{"compound": "melt-quenched amorphous Sb–Te (49 at.% Sb and 51 at.% Te)", "method": "r2SCAN+rVV10", "remark": "a learned potential made the glass; this method failed its lab check; its conductivities tend to be low", "κ at 300 K in the Allen-Feldman model [W m⁻¹ K⁻¹]": 0.166, "thermal diffusivity (300 K) [mm²/s]": 0.143}
{"compound": "melt-quenched amorphous hafnium lanthanum silicon barium oxide (La/(Hf+La+Si+Ba) = 0.28, Si/(Hf+La+Si+Ba) = 0.08, Ba/(Hf+La+Si+Ba) = 0.06)", "method": "r2SCAN+rVV10", "remark": "a learned potential made the glass; this method failed its lab check; its conductivities tend to be low", "κ at 300 K in the Allen-Feldman model [W m⁻¹ K⁻¹]": 0.693, "thermal diffusivity (300 K) [mm²/s]": 0.306}
{"compound": "amorphous Hf52Al35Ti13 oxide", "method": "r2SCAN+rVV10", "remark": "a learned potential made the glass; this method failed its lab check; its conductivities tend to be low", "κ at 300 K in the Allen-Feldman model [W m⁻¹ K⁻¹]": 0.927, "thermal diffusivity (300 K) [mm²/s]": 0.358}
{"compound": "melt-quenched amorphous Ge–Se–S (28 at.% Ge, 39 at.% Se and 33 at.% S)", "method": "r2SCAN+rVV10", "remark": "a learned potential made the glass; this method failed its lab check; its conductivities tend to be low", "κ at 300 K in the Allen-Feldman model [W m⁻¹ K⁻¹]": 0.142, "thermal diffusivity (300 K) [mm²/s]": 0.112}
{"compound": "melt-quenched amorphous silicon magnesium boron oxide (Mg/(Si+Mg+B) = 0.4, B/(Si+Mg+B) = 0.06)", "method": "r2SCAN+rVV10", "remark": "a learned potential made the glass; this method failed its lab check; its conductivities tend to be low", "κ at 300 K in the Allen-Feldman model [W m⁻¹ K⁻¹]": 0.968, "thermal diffusivity (300 K) [mm²/s]": 0.471}